| Compound | Symmetry | Theory | Result |
|---|---|---|---|
| stannite Cu2CdSnS4 | I-42m | DFT (PBE) | volume of the unit cell 349.0 Å³; number of atoms in the cell 16 |
| orthorhombic In₂GaAlP₃Sb | Pmm2 | DFT (r2SCAN) | cell volume V 199.5 Å³; number of formula units Z 1 |
| tetragonal FeCoSn₄ | I422 | DFT (r2SCAN) | conventional cell volume (12 atoms) 228.5 Å³ |
| Au8InSi2 | C2/m | DFT (r2SCAN) | unit-cell volume (22 atoms) 406.1 Å³ |